film of PtIn2(111) on tungsten disilicide (110); r2SCAN+rVV10; work of separation (WoS) 1.96 J/m²; minimum atom–atom distance between film and substrate 2.59 Å; contact potential difference (CPD) -0.05 eV
Pbca ZnAs(001) on P-3m1 CaMg2As2(0001); r2SCAN+rVV10; work of separation (WoS) 0.839 J/m²; minimum atom–atom distance between film and substrate 2.51 Å; interface dipole barrier 1.53 eV
Fm-3m K2SnCl6(110) on Pm-3m BaSnO3(110); r2SCAN+rVV10; work of separation (WoS) 0.812 J/m²; minimum atom–atom distance between film and substrate 1.98 Å; interface dipole barrier -0.367 eV
film of Ir3Si4(100) on NaTmS2(10-11); r2SCAN+rVV10 (remark: this method failed a lab check: work of separation); work of separation (WoS) 1.13 J/m²